Within r2SCAN, Zr2WMn3 in R-3m is found to have a reflectance at 450 nm of 57 %, a reflectance at 550 nm of 57 %, a reflectance at 633 nm of 58 % and a reflectance at 650 nm of 58 %.